Calculated properties

Crystal, Symmetry, Theory, Unit-cell volume [Å³], Number of atoms in the cell
KTlSiSeS2, C2/m, r2SCAN+rVV10, 658.6, 24